Simulation summary

Compound & Symmetry & System & Theory & Remark & Result \\
\hline
TlInS$_{2}$ & R$\bar{3}$m & hole transport & HSE06 + SOC & - & maximum power factor per unit relaxation time (PF/τ) at room temperature 7.2 ×10¹⁰ W/(m K² s); maximum power factor per unit relaxation time (PF/τ) at 600 K 16 ×10¹⁰ W/(m K² s); maximum power factor per unit relaxation time (PF/τ) at 900 K 34 ×10¹⁰ W/(m K² s) \\
BaYAuTe2Se & Cmcm & holes & r2SCAN + SOC & The undoped crystal's own electrons and holes change the coefficient by 10 μV/K or more up to 10¹⁸ per cm³ at 900 K, and the second set's often at heavier doping and lower temperature too. Those values hang on the gap, and on giving electrons and holes the same relaxation time. r2SCAN usually makes a gap too narrow. HSE06 gives these bands a gap of 1.18 eV & maximum PF/τ at room temperature with a Seebeck coefficient of at least 100 μV/K in magnitude 2.6 ×10¹⁰ W/(m K² s); maximum PF/τ at 600 K with a Seebeck coefficient of at least 100 μV/K in magnitude 9.0 ×10¹⁰ W/(m K² s) \\